DFT results

Task: estimate the r²SCAN+rVV10 result for Ca3SnTe4 (P4/mmm).
Answer: single-axis rms displacement u_rms (Ca, 298 K) 0.109 Å, single-axis rms displacement u_rms (Sn, 298 K) 0.132 Å and single-axis rms displacement u_rms (Te, 298 K) 0.102 Å